Calculated properties

the ordered Mg0.25Hg0.5Zn0.25Te(11-20) surface [R3m, rhombohedral] (t_film = 6.8 Å) was studied in HSE06, where its calculated bandgap equals 1.98 eV.
ZnScGaSe2STe [P1] was studied in HISS, where its calculated bandgap equals 2.85 eV.
Sr2AgAu4Sb3 [P-4m2, tetragonal] was studied in r2SCAN+rVV10, where its calculated bandgap equals 0.00 eV.
Within DSH, K6OSe2 [P-3m1] is found to have a calculated bandgap of 3.86 eV.
Within LDA, ordered InP0.25As0.25Sb0.5 [Amm2, orthorhombic] is found to have a calculated bandgap of 0.00 eV.
Y3Mg2TiS8 [R-3m, rhombohedral] was studied in HSE06, where its calculated bandgap equals 2.03 eV.
Within HSE06, BiGeTe3 [R-3] is found to have a calculated bandgap of 1.11 eV.
Within r2SCAN, K3GeSe3 [C2/m, monoclinic] (-3.6% biaxial (010) strain at constant perpendicular cell length) is found to have a calculated bandgap of 2.39 eV.
Within GW (G0W0@r2SCAN), Hf2ON2 [I4/mmm, tetragonal] is found to have a calculated bandgap of 3.38 eV.
Within r2SCAN, YNiRuIrPdZn [P4/nmm] is found to have a calculated bandgap of 0.00 eV.
Cu2Be [Fd-3m, cubic] was studied in r2SCAN, where its calculated bandgap equals 0.00 eV.
Within HISS, RuF2Cl2 [Cmmm] (on the lattice of RuF2Br2) is found to have a calculated bandgap of 3.45 eV.
Rb2PrPuO6 [Fm-3m] was studied in HSE06 (remark: 4f levels left out), where its calculated bandgap equals 3.26 eV.
Within r2SCAN, KGeH3 [Pnma, orthorhombic] is found to have a calculated bandgap of 3.34 eV.
Within r2SCAN+SOC, Cd4SnTe5 [I4/mmm] (on the lattice of Ca4SnTe5) is found to have a calculated bandgap of 0.00 eV.
Ba3PoSe2 [P-3m1, trigonal] was studied in HSE06, where its calculated bandgap equals 2.08 eV.
O1-NiO2 [P-3m1] was studied in HSE06+D3, where its calculated bandgap equals 2.66 eV.
NaInTiF6 [P312, trigonal] was studied in LDA, where its calculated bandgap equals 1.84 eV.
When unstrained Cu2CdSnSe4 (stannite, I-42m) is measured, the band gap is 0.94 eV (300 K, direct, average or recommended value). Within HSE06, stannite Cu2CdSnSe4 (ε = +4.5% along [001], all other strain components zero) is found to have a calculated bandgap of 0.64 eV.
Within HSE03, Y2AgGa [Amm2] is found to have a calculated bandgap of 0.00 eV.
KAgSe [P4/nmm, tetragonal] was studied in r2SCAN+rVV10, where its calculated bandgap equals 0.92 eV.
Within HSE06, C10H23NO4 [P-1, triclinic] is found to have a calculated bandgap of 5.20 eV.
Sr2In2Se5 [Ima2, orthorhombic] was studied in PBEsol, where its calculated bandgap equals 0.31 eV.
Zn2Ga2Sn2Sb5As [C2] was studied in r2SCAN+SOC, where its calculated bandgap equals 0.00 eV.
Within r2SCAN, Rb2Cd2PBi [P4mm] is found to have a calculated bandgap of 0.23 eV.
SrPt2AlGe [P4/nmm] (on the lattice of SrPt2SnGe) was studied in HSE12s+SOC, where its calculated bandgap equals 0.00 eV.
Within SCAN0, CaMg2Bi2 [P-3m1, trigonal] (+1.5% biaxial (0001) strain at constant perpendicular cell length) is found to have a calculated bandgap of 1.50 eV.
Rb2TlGaS4 [I-42m] was studied in HSE06, where its calculated bandgap equals 2.74 eV.
Within HSE06, a random alloy of Gd2Si0.125Ge0.875O5 [P2_1/c, monoclinic] is found to have a calculated bandgap of 5.72 eV.
Within HSE06, Ba2ThF8 [I4/mmm, tetragonal] is found to have a calculated bandgap of 8.83 eV.
Within HSE06, Mg3BN3 [P63/mmc] is found to have a calculated bandgap of 2.59 eV.
Within HISS, CsRbGeBr2Cl2 [I4mm] is found to have a calculated bandgap of 2.05 eV.